Simulation summary

[r2SCAN] La₄N₂Se₂S (#12): bulk-to-shear modulus ratio = 2.20, speed of longitudinal sound waves = 3.99 km s⁻¹, speed of sound (transverse waves) = 2.12 km s⁻¹, average sound speed v_avg = 2.37 km s⁻¹, T_Debye = 243 K, κ_ph,min = 0.54 W/(m·K)